Calculated properties

Ca2La2Rh3 (R-3m) by r²SCAN => intensity reflection coefficient at 450 nm 42 %, intensity reflection coefficient at 550 nm 50 %, intensity reflection coefficient at 633 nm 56 %, intensity reflection coefficient at 650 nm 57 %
Sc4Ir2Pt (R-3m) by r²SCAN => intensity reflection coefficient at 450 nm 41 %, intensity reflection coefficient at 550 nm 59 %, intensity reflection coefficient at 633 nm 59 %, intensity reflection coefficient at 650 nm 58 %